First-principles data

With r²SCAN+rVV10, we obtain for a neutral vacant Te site (Va_Te) in NaBiTeS (F-43m, #216) a ΔM_tot per vacancy of 0.00 μB. Calculations on a neutral vacant W site (Va_W) in MgWO₄ (C2/m, #12) with r2SCAN meta-GGA yield a ΔM_tot per vacancy of 0.00 μB. With r²SCAN+U, we obtain for a neutral vacant Ni site (Va_Ni) in Mg₆NiFeO₈ (I4/mmm, #139) a ΔM_tot per vacancy of 4 μB. With r2SCAN meta-GGA, we obtain for a neutral Ni vacancy in Ni5Pd4 (I4/mmm) a ΔM_tot per vacancy of -0.83 μB. With r2SCAN meta-GGA, we obtain for a neutral vacant O site (Va_O) in cubic perovskite SrNbO₃ a ΔM_tot per vacancy of 2.15 μB. With r2SCAN meta-GGA, we obtain for a neutral vacant O site (Va_O) in Sr₆CdHf(BO₃)₆ (R-3, #148) a ΔM_tot per vacancy of 0.00 μB. With r²SCAN+rVV10, we obtain for a neutral Al vacancy in CuPt-ordered GaAlAs2 (R3m) a ΔM_tot per vacancy of 1.37 μB. With r2SCAN meta-GGA, we obtain for a neutral vacant O site (Va_O) in Ru₂Ta₃O₁₀ (P2₁/c, #14) a ΔM_tot per vacancy of 0.00 μB. Calculations on a neutral vacant Ni site (Va_Ni) in HfNiPd₂ (P6₃/mmc, #194) with r2SCAN meta-GGA yield a ΔM_tot per vacancy of 0.00 μB.